| compound | symmetry | functional | remark | result |
|---|---|---|---|---|
| SnSi<sub>2</sub>O<sub>6</sub> | #5 | SevenNet-0 (machine-learned potential) | - | unit-cell volume (18 atoms) 270.1 Å³ |
| Ti<sub>2</sub>W<sub>2</sub>Ru | #139 | GGA-PBEsol | - | cell volume (10 atoms) 150.0 Å³ |
| SrGeCO | #160 | GGA-PBEsol | - | cell volume V (hexagonal axes, 12 atoms) 218.8 Å³ |
| MgZnGeSe<sub>4</sub> | #82 | DFT-LDA | - | conventional cell volume 341.2 Å³; number of atoms in the cell 14 |
| NbAg<sub>3</sub> | #129 | GGA-PBEsol | - | unit-cell volume 134.4 Å³; number of atoms in the cell 8; volume per atom 16.80 Å³ |
| Mo<sub>4</sub>GaGe | #123 | GGA-PBEsol | - | cell volume V (6 atoms) 89.50 Å³ |
| BaSb4 | P21/c | GGA-PBEsol | - | volume of the unit cell 396.0 Å³; number of formula units Z 2; volume per atom 39.60 Å³ |
| Sr7Tl6Br2 | Fm-3m | r²SCAN+rVV10 | - | unit cell volume 2123 Å³; number of atoms in the cell 60; volume per atom 35.39 Å³ |
| NiPtBr6 | R-3 | HSE06 hybrid DFT | not the ground state | unit cell volume (hexagonal axes) 604.4 Å³; number of atoms in the cell 24 |
| CuBeP | P4/nmm | HSEsol | - | unit cell volume 74.10 Å³; number of atoms in the cell 6 |
| MgZnIn<sub>2</sub>Si<sub>2</sub>N<sub>6</sub> | #1 | r2SCAN meta-GGA | - | cell volume 143.4 Å³; number of atoms in the cell 12 |
| Bi<sub>2</sub>FeAlO<sub>6</sub> | #146 | GGA-PBE | - | cell volume V (hexagonal axes, 30 atoms) 369.9 Å³; volume per atom 12.33 Å³ |